compound & symmetry & system & theory & remark & result \\
\hline
CaIn$_{2}$Se$_{4}$ & I422 & - & r2SCAN+rVV10 & - & E$_{f}$ -1.08 eV/atom \\
La$_{2}$CuMnS$_{5}$ & Cmc2$_{1}$ & - & r2SCAN & - & Cu local moment -0.16 μB; Mn local moment 3.92 μB \\
MgRhP & P2$_{1}$3 & (111) facet & r2SCAN & - & surface energy σ 0.80 J m-2 \\
Nd(NO$_{3}$)(SO$_{4}$)·3H$_{2}$O & P2$_{1}$/m & - & r2SCAN+rVV10 & - & 2p-projected electron count per N site in the occupied bands 1.8; centroid of the occupied N 2p PDOS (E$_{VBM}$ = 0) -7.90 eV; 1s-projected electron count per H site in the occupied bands 0.4; centroid of the occupied H 1s PDOS (E$_{VBM}$ = 0) -6.64 eV; 5d-projected electron count per Nd site in the occupied bands 1.1; centroid of the occupied Nd 5d PDOS (E$_{VBM}$ = 0) -3.62 eV \\
SrGe(AsO$_{4}$)$_{2}$ & C2/m & - & r2SCAN & - & valence-band separation E$_{v1}$ − E$_{v2}$ 0.10 eV \\
C28H26N4O6 & P-1 & - & r2SCAN+rVV10 & - & electron band mass 4.10 m_e \\
double perovskite La$_{2}$ZnTiO$_{6}$ & - & $\mathrm{v_{La}}$ & r2SCAN with HSE06 band edges & further charges may be stable & (2+/1+) CTL above the VBM 0.88 eV; (2+/1+) CTL below the CBM 3.81 eV; (1+/3-) CTL above the VBM 0.91 eV; (1+/3-) CTL below the CBM 3.78 eV \\
ScHf$_{5}$C$_{6}$ & C2/m & - & r2SCAN & - & principal EFG component V$_{zz}$ at the Sc site 0.11 ×10²¹ V/m²; (V$_{xx}$ − V$_{yy}$)/V$_{zz}$ at the Sc site 0.21; Sc quadrupolar coupling constant C$_{Q}$ (absolute value) 0.596 MHz; highest-frequency Sc NQR line 0.127 MHz \\
Rb2YbI4 & I4/mmm & - & r2SCAN+rVV10 & - & calculated lowest direct energy gap with spin–orbit effects 0.44 eV \\
CaZnAs & C2/m & - & r2SCAN shifted to the HSE06 gap & - & calculated absorption onset energy minus bandgap 0.64 eV; direct-transition absorption onset at α = 10 × 10⁴ cm⁻¹ 2.06 eV; direct absorption coefficient at 589 nm 12 per μm; ideal solar cell efficiency η (thickness L = 0.5 μm, direct absorption) 14.9 % \\
LaGeSi & Imma & - & r2SCAN & - & partial DOS of La 5d states at E$_{F}$ per eV and La atom 0.49; partial DOS of La 4f states at E$_{F}$ per eV and La atom 0.15; partial DOS of Ge 4s states at E$_{F}$ per eV and Ge atom 0.11; partial DOS of Ge 4p states at E$_{F}$ per eV and Ge atom 0.27; partial DOS of Si 3p states at E$_{F}$ per eV and Si atom 0.23 \\
ordered Ga$_{0.5}$Al$_{1.5}$BAs$_{3}$ & P3m1 & $\mathrm{Ge_{As}}$ (site 3 of 6), on 1 of 24 sublattice sites & PBEsol & - & calculated energy of the lowest unoccupied state relative to the highest occupied state 0.000 eV \\
Rb$_{2}$EuBr$_{4}$ & Pbam & - & r2SCAN+rVV10 shifted to the HSE06 gap & - & direct-transition absorption onset at α = 1 × 10⁴ cm⁻¹ 3.58 eV; calculated absorption onset energy minus bandgap 0.46 eV; direct-transition absorption onset at α = 10 × 10⁴ cm⁻¹ 4.78 eV; direct absorption coefficient at 589 nm 0.00 per μm; ideal solar cell efficiency η (thickness L = 0.5 μm, direct absorption) 1.6 % \\
(10-17)-oriented rhombohedral Fe$_{2}$TmO$_{4}$ surface & R-3m & terminated by O over half a layer of Fe and O & r2SCAN & - & direction-averaged surface stress (tensile positive) 1.5 N/m \\
SrLaNiO$_{4}$ & Cmcm & T/K = 300 & r2SCAN+U & - & median mean free path of heat carriers 9.2 nm; median group velocity of heat-carrying phonons 3.3 km s⁻¹; median relaxation time τ of the heat carriers 2.9 ps \\
Yb$_{3}$AuIn$_{3}$Ge$_{2}$ & P-62m & (11-20) facet, top layer half a plane of In, then AuGe$_{2}$ & r2SCAN & - & WF 4.33 eV \\
Rh$_{2}$Pd$_{3}$ & R-3m & at 8 gigapascals & SG4 & - & average DOS within approximately ±0.2 eV of the Fermi level 1.645 states/eV per atom \\
Ba$_{3}$ZnOs$_{2}$O$_{9}$ & P6$_{3}$/mmc & - & r2SCAN & - & Os-site μ$_{spin}$ magnitude (incl. SOC) 1.03 μB \\
K$_{4}$CeAc$_{3}$S$_{8}$ & R-3m & - & r2SCAN+rVV10 & - & ΔE$_{hull}$ 5 meV atom⁻¹; atomisation energy per atom 4.94 eV/atom; calculated density 4.27 g/cc; ΔE$_{f}$ with SOC -2.173 eV/atom \\
RbLaGe$_{2}$Cl$_{8}$ & P-1 & - & HSE06 & - & calculated bandgap energy 4.46 eV \\
La$_{2}$NiRuGe$_{2}$ & P-4m2 & - & r2SCAN & - & calculated density 7.49 g/cc; ΔE vs. competing phases 66 meV atom⁻¹; atomisation energy per atom 5.12 eV/atom; DOS at the Fermi level 0.44 per eV per atom \\
HfSn2S4Se2 & Cm & +2.4% biaxial strain in the (001) plane & r2SCAN+D3(BJ) & - & lowest zone-center optical phonon frequency (negative if imaginary) 45.23 cm⁻¹ \\
Li2Zn2PSb & R3m & - & PBEsol & - & lowest zone-center optical phonon frequency (negative if imaginary) 62.47 cm⁻¹ \\
Ti8GeSi7 & P-1 & at 300 K & r2SCAN & - & force from third-order IFCs as % of that from second-order IFCs at classical thermal displacements 13; 4ph percentage of the scattering rate of heat-carrying modes 1 \\
perovskite MnVO$_{3}$ & Pnma & (010) facet, top layer O, then V and, on the other side, top layer MnO, then O & r2SCAN & - & average surface energy 1.01 J m-2; directionally averaged mean tensile surface stress f 0.0 N/m \\
ScCoCuSi2 & I-4m2 & - & r2SCAN & - & average Bader charge of Sc 1.60 e; average Bader charge of Co -0.41 e; average Bader charge of Cu -0.40 e; average Bader charge of Si -0.39 e \\
β-MoGe$_{2}$ & I4/mmm & +1.6% [110] uniaxial strain & r2SCAN & - & average lateral strain -0.212 % \\
AgIn$_{2}$AsS$_{2}$ & I-4m2 & - & PBEsol+D3 & - & lowest zone-center optical phonon frequency (negative if imaginary) 36.12 cm⁻¹ \\
ordered Hf$_{0.25}$Ti$_{0.75}$Ge & Pmmm & in the HfTi$_{3}$Si$_{4}$ lattice & r2SCAN & - & average DOS within approximately ±0.2 eV of the Fermi level 0.439 states/eV per atom \\
SrAlSiH & P3m1 & - & r2SCAN & - & 3p-projected electron count per Al site in the occupied bands 2.2; centroid of the occupied Al 3p PDOS (E$_{VBM}$ = 0) -3.67 eV; 3p-projected electron count per Si site in the occupied bands 3.6; centroid of the occupied Si 3p PDOS (E$_{VBM}$ = 0) -1.78 eV; 1s-projected electron count per H site in the occupied bands 1.3; centroid of the occupied H 1s PDOS (E$_{VBM}$ = 0) -4.65 eV \\
SrNiCu$_{2}$ & R3m & - & PBEsol & - & lowest zone-center optical phonon frequency (negative if imaginary) 65.37 cm⁻¹ \\
GeNb$_{5}$Se$_{8}$ & C2/m & - & G0W0 from r2SCAN & - & reduction in band dispersion at E$_{F}$ by G₀W₀ corrections to r²SCAN 1 %; r2SCAN+G0W0 occupied QP bandwidth 6.83 eV; G0W0 quasiparticle weight at the Fermi level (r2SCAN starting point) 0.676 \\